Calculated properties

Within r²SCAN, trigonal Gd3As2Te [P-3m1, #164] (remark: the magnetic order is undecided) is found to have a largest local moment of 7.06 Bohr magnetons, a volume magnetization μ_0M of 0.00 T, a magnitude of the spin polarisation of the Fermi-level density of states of 0.00 % and an energy gain of the FM state over the most stable alternative spin configuration of -12 meV per magnetic atom.